First-principles data

linear response in r²SCAN run on tetragonal ZrIn in #123 finished: electron-phonon coupling λ = 0.34
linear response in r²SCAN run on rock-salt YAs finished: electron-phonon coupling λ = 0.09
linear response in PBEsol run on C54 TiGe2 finished: electron-phonon coupling λ = 0.27
linear response in r²SCAN run on B2 LaMg finished: electron-phonon coupling λ = 0.62